Calculated properties

## Cd(0001) on LaScO3(100) (orthorhombic perovskite structure)
r2SCAN+rVV10 results
metal–substrate distance: 2.54 Å

## K2PbGeO4 (No. 31)
r2SCAN results
K 3p PDOS per atom integrated over occupied states: 6.0
normalized first moment of the occupied K 3p projected density of states about the VBM: -12.18 eV
Pb 6s PDOS per atom integrated over occupied states: 1.7
normalized first moment of the occupied Pb 6s projected density of states about the VBM: -5.85 eV
Pb 6p PDOS per atom integrated over occupied states: 1.1
normalized first moment of the occupied Pb 6p projected density of states about the VBM: -2.47 eV

## MgZn3S4 (No. 215), S on the Zn site (S_Zn)
r2SCAN with HSE06 band edges results
(2+/+) level relative to the valence band maximum: 0.24 eV
(2+/+) level's depth below the conduction band minimum: 3.33 eV
(+/0) level relative to the valence band maximum: 0.90 eV
(+/0) level's depth below the conduction band minimum: 2.67 eV
(0/−) level relative to the valence band maximum: 2.04 eV
(0/−) level's depth below the conduction band minimum: 1.53 eV

## Ta2NiAu (No. 99)
r2SCAN results
N(EF) with SOC: 0.63 per eV per atom

## chalcopyrite AgAlSe2 (I-42d)
DD-r2SCANH results
theoretical widest DOS gap near the Fermi level EF: 2.764 eV
theoretical HOMO-LUMO energy gap ΔEHL: 2.764 eV
lab value: band gap = 2.55 eV (chalcopyrite)

## Pd6GaAl5 (No. 71)
r2SCAN results
hyperbolic window width: 0.00 eV
average interband ε₂ between 800 and 2500 nm: 1.8

## Mg3Ir2Ag (No. 123)
HSE06 results
DOS within ~0.4 eV of EF: 0.252 states/eV per atom

## MgInSn (P2/m)
r2SCAN results
imaginary dielectric function ε2 (interband only) at 3 eV: 9.8
imaginary dielectric function ε2 (interband only) at 5 eV: 2.0

## RbBa2IrO4 (No. 139)
r2SCAN results
m* of holes parallel to the (001) plane: 5.3 m_e
c-axis hole effective mass: 6.7 m_e

## lutetium fluoride (No. 221), neutral Lu monovacancy (V_Lu), 32-atom cell
r2SCAN+D3(BJ)-ATM results
total spin moment per cell: 3 μ_B
largest single-site spin moment (m_max): 0.474 μ_B

## MgYNiCu (No. 216)
MACE-MPA-0 (machine-learned potential) results
lowest zone-center optical phonon frequency (negative if imaginary): 69.54 1/cm

## YTaIr2Sb2 (Pmn21)
PBEsol results
volume: 21.1 A^3/atom

## Cd (0001)/1L-SnS junction
r2SCAN+rVV10 results
unrelaxed work of separation W_sep: 0.504 J m-2
interlayer spacing at the contact: 3.18 Å
contact work function: 3.931 eV
vacuum level shift on adding the 2D layer: -0.080 eV

## sodium tetrafluoroaluminate (No. 63), positive charge carriers (holes)
r2SCAN+SOC results
largest ratio of power factor to scattering time at 300 K: 19 ×10¹⁰ W/(m K² s)
largest ratio of power factor to scattering time at 600 K: 32 ×10¹⁰ W/(m K² s)
largest ratio of power factor to scattering time at 900 K: 40 ×10¹⁰ W/(m K² s)

## cubic Laves phase NbCo2
r2SCANh results
E_form: -0.01 eV/atom
lab value: formation enthalpy = -13.7 kcal/mol, or -0.198 eV/atom (298 K)

## alpha-tin selenide (No. 62)
r2SCAN+rVV10 results
single-crystal elastic constant C11: 56.2 GPa
single-crystal elastic constant C12: 12.4 GPa
single-crystal elastic constant C13: 17.1 GPa
single-crystal elastic constant C22: 76.5 GPa
single-crystal elastic constant C23: 31.5 GPa
single-crystal elastic constant C33: 34.2 GPa

## CaHf4O9(312) slab (No. 82)
r2SCAN results
surface energy: 1.41 J m-2

## PdZn15 (P-6m2)
r2SCAN results
elastic shear modulus: 48.5 GPa
Young's modulus: 126 GPa
Poisson's ratio: 0.30
theoretical density: 8.08 g cm⁻³
modulus of hydrostatic compression: 105 GPa
universal anisotropy index (5G_V/GR + KV/KR − 6): 0.27

## Ba4ZrSe6 (No. 167)
r2SCAN+rVV10 and r2SCAN results
wavenumber of the most intense infrared band: 100 1/cm
infrared intensity IIR of the strongest IR-active phonon: 993 km/mol
total infrared intensity: 3386 km/mol
ωLO,max: 224 1/cm

## melt-quenched amorphous Al-Hf-O-N (cation ratio Al:Hf = 80:20, N/(N+O) = 0.5)
r2SCAN results
remark: a learned potential made the glass
DC dielectric constant: 12.354

## CsCeHgBr6 (No. 149)
r2SCAN+rVV10 results
electron effective mass in the ab plane: 1.0 m_e
c-axis electron effective mass: 1.2 m_e

## molybdenum sesquisulfide (No. 11)
B3LYP results
E_form: -0.72 eV/atom
lab value: formation enthalpy = -98 kcal/mol, or -0.85 eV/atom (298 K)

## CsCl-type PrHg
r2SCAN results
Re εr at 633 nm wavelength: -3.5
imaginary dielectric function ε2(633 nm): 18

## Ca3Au2Sn2 (C2/m)
r2SCAN results
K0: 50 GPa

## V5PdSb3 (P63/mcm)
r2SCAN results
elastic shear modulus: 32 GPa
Young's modulus: 86 GPa

## Sr6YFe(BO3)6 (No. 148)
r2SCAN+U results
single-crystal elastic constant C11: 139 GPa
single-crystal elastic constant C12: 48.6 GPa
single-crystal elastic constant C13: 57.1 GPa
single-crystal elastic constant C33: 199 GPa
single-crystal elastic constant C44: 47.7 GPa
single-crystal elastic constant C14: -1.8 GPa

## CuZnGe2O6 (No. 15)
r2SCAN+U results
Ge 4p PDOS per atom integrated over occupied states: 1.0
normalized first moment of the occupied Ge 4p projected density of states about the VBM: -4.76 eV
O 2p PDOS per atom integrated over occupied states: 5.1
normalized first moment of the occupied O 2p projected density of states about the VBM: -3.11 eV

## A15 Mo3Al
MACE-MPA-0 (machine-learned potential) results
lowest zone-center optical phonon frequency (negative if imaginary): 129.4 1/cm

## NiAgZn2 (No. 166)
r2SCAN results
unscreened intraband plasma energy: 6.91 eV
minimum unscreened plasma energy over polarizations: 6.39 eV
first (lowest) plasmon energy: 10.60 eV
localized surface plasmon resonance quality factor −ε1/ε2 at 633 nm: 0.41
fraction of incident sunlight absorbed by an opaque specimen: 32 %
daylight transmittance of a 10 nm film: 30 %

## La4CoZn (P21/m)
r2SCAN results
E_form: -0.08 eV/atom

## Pb2GaNbO6 (No. 123)
r2SCAN+rVV10 results
E_form: -2.11 eV/atom

## Ca2MnAlO6 (No. 14)
r2SCAN+U results
ρ × λ (worst axis): 30.7 ×10⁻¹⁶ Ω m²
current spin polarization: -100 %